With r2SCAN+D3(BJ), we obtain for YHCl$_{2}$ in No. 194 ([1-100] axis strained uniaxially by -0.5%) a conduction-band effective mass of 1.72 m_0. With DFT-r2SCAN, we obtain for CaZnF$_{4}$ in No. 14 a conduction-band effective mass of 0.56 m_0. Calculations on ordered KInSi$_{1.5}$Ge$_{0.5}$O$_{6}$ in No. 1 with DFT-PBEsol yield a conduction-band effective mass of 0.40 m_0. Calculations on CsAg3F6 in P1 with DFT-r2SCAN yield a conduction-band effective mass of 0.86 m_0. Calculations on C$_{8}$H$_{6}$Cd$_{2}$I$_{4}$N$_{4}$ in No. 14 with r2SCAN+rVV10 yield a conduction-band effective mass of 9.30 m_0. Calculations on RbZnMoF$_{6}$ in No. 74 with r2SCAN+U yield a conduction-band effective mass of 0.55 m_0. With r2SCAN+rVV10, we obtain for CuGa$_{2}$AsTe$_{2}$ in No. 119 a conduction-band effective mass of 0.07 m_0. With r2SCAN+SOC, we obtain for HfZrSn2S8 in I-4m2 (remark: doubtful) a conduction-band effective mass of 0.18 m_0.